First-principles data

When CoNb2 (I4/mcm) is calculated with r2SCAN meta-GGA, the field gradient Vzz (Nb) is 5.60 ×10²¹ V/m², the field gradient's asymmetry (Nb) is 0.63, the quadrupole coupling size (Nb) is 43.4 MHz, the highest NQR line (Nb) is 6.99 MHz, the field gradient Vzz (Co) is 0.70 ×10²¹ V/m² and the field gradient's asymmetry (Co) is 0.00.